compound & space group & functional & shear modulus of elasticity [GPa] & Young's modulus of elasticity [GPa] \\
\hline
Y4ThN5 & C2/m & r2SCAN & 114 & 279 \\